DFT results

r2SCAN meta-GGA gives intermetallic MgAu2 in I4/mmm an energy given off on taking up N2 of 1.57 eV per molecule and a mass that the first step takes up as N2 of 0.7 %.